First-principles data

| Compound | Symmetry | System | Theory | Band gap (+) or band overlap (−) of the band structure used, in HSE06 with SOC [eV] |
|---|---|---|---|---|
| NbMg3ON3 | Pm-3m | temperature: 600, bands: hse06, doping: 21 | r²SCAN's bands fitted to HSE06's (with spin-orbit coupling) | 0.77 |
| LuCuTe2 | R3m | - | r²SCAN's bands fitted to HSE06's (with spin-orbit coupling) | 0.71 |
| PdCa2H4 | I4/mmm | temperature: 600, bands: hse06, doping: 20 | r²SCAN's bands fitted to HSE06's (with spin-orbit coupling) | 0.61 |
| KYTe2 | R-3m | temperature: 600, bands: hse06, doping: 20 | r²SCAN's bands fitted to HSE06's (with spin-orbit coupling) | 1.66 |